{"formula": "orthorhombic barium digermanide", "case": "Si_Ge center, site 8d at 0.19 0.06 0.65, in the growth that favours it most", "xc": "r2SCAN with HSE06 band edges", "formation energy with Fermi level at valence band top (charge 0) [eV]": 0.07}
{"formula": "C16H16BrNO2", "sg": "P-1", "xc": "HSE06 hybrid DFT", "computed band gap [eV]": 4.2}